First-principles data

[DFT-PBE] Hf2Rb2O5 (P4/mmm): cell volume V (Z = 1) = 151.0 Å³
[r²SCAN+rVV10] SnCl2 (stannous chloride) (P63/m): unit cell volume = 489.2 Å³, number of formula units Z = 6, volume per atom = 27.18 Å³
[PET-OMat-S (machine-learned potential)] TaTiZr4N6 (Amm2): cell volume (24 atoms) = 275.4 Å³
[RPBE] In2Au (Fm-3m): cell volume (12 atoms) = 317.7 Å³
[DFT-r2SCAN] V3Ga (vanadium-gallium) (Cmcm): unit cell volume = 217.3 Å³, number of formula units Z = 4, volume per atom = 13.58 Å³
[DFT-r2SCAN] Pd8NiSr3 (R3m): volume of the conventional unit cell (hexagonal axes, Z = 3) = 687.2 Å³, volume per atom = 19.09 Å³
[DFT-HSE06] Bi5Sr (C2/m): unit cell volume (Z = 2) = 400.6 Å³
[DFT-PBEsol] Ag3AsSe4 (P-43m): unit-cell volume (8 atoms) = 202.5 Å³
[DFT-r2SCAN] LaGaN2 (Pbca): volume of the unit cell (Z = 16) = 942.1 Å³, volume per atom = 14.72 Å³
[r²SCAN+rVV10] Sn3PbO8 (Cmmm): volume of the unit cell = 298.8 Å³, number of atoms in the cell = 24
[r²SCAN+D4] alpha-tetraphosphorus tetrasulfide (C2/c): unit cell volume = 749.1 Å³, number of formula units Z = 4
[DFT-PBEsol] LaNi2Ag3 (P6/mmm): conventional cell volume (6 atoms) = 105.5 Å³, volume per atom = 17.58 Å³